## body-centered cubic argon
PET-OMAD-S+D3(BJ) (machine-learned potential) results
unit cell volume: 75.61 Å³
number of atoms in the cell: 2

## CdCuLa2Si2 (No. 187)
HSEsol+SOC results
unit cell volume: 135.5 Å³
number of atoms in the cell: 6
volume per atom: 22.59 Å³

## Mg2Hg3Te5 (Imm2)
PBE results
conventional cell volume: 730.8 Å³
number of atoms in the cell: 20

## Cr4Mn19B2C4 (Imm2)
PBE results
unit cell volume (58 atoms): 570.7 Å³

## CN2Ti3 (No. 139)
r2SCAN results
conventional cell volume: 116.2 Å³
number of formula units Z: 2

## antifluorite dimagnesium stannide
r2SCAN results
unit cell volume (12 atoms): 308.9 Å³
volume per atom: 25.74 Å³

## tetragonal chalcocite (dicopper sulfide)
r2SCAN+rVV10 results
conventional cell volume: 172.2 Å³
number of atoms in the cell: 12

## HfCo2P2 (I4/mmm)
PBEsol results
cell volume V: 122.5 Å³
number of formula units Z: 2